DFT results

[harmonic phonons (r2SCAN+U, with PBEsol+U's Born charges)] orthorhombic VTiLiO₄ [Imma, No. 74]: lowest optical phonon at Γ (negative if imaginary) by r2SCAN+U = 72 cm⁻¹, highest phonon at Γ without the LO shift by r2SCAN+U = 641 cm⁻¹, lowest phonon among the waves that double the cell (negative if imaginary) by r2SCAN+U = -119 cm⁻¹, most imaginary phonon (negative, or 0 if there is none) by r2SCAN+U = -119 cm⁻¹, top of the phonon spectrum by r2SCAN+U = 696 cm⁻¹
[harmonic phonons (r2SCAN+U, with PBEsol+U's Born charges)] orthorhombic V₂SrO₅ [Pmmn, No. 59]: lowest optical phonon at Γ (negative if imaginary) by r2SCAN+U = 82 cm⁻¹, highest phonon at Γ without the LO shift by r2SCAN+U = 946 cm⁻¹, lowest phonon among the waves that double the cell (negative if imaginary) by r2SCAN+U = 32 cm⁻¹, most imaginary phonon (negative, or 0 if there is none) by r2SCAN+U = 0 cm⁻¹, top of the phonon spectrum by r2SCAN+U = 1006 cm⁻¹, mean phonon frequency by r2SCAN+U = 382 cm⁻¹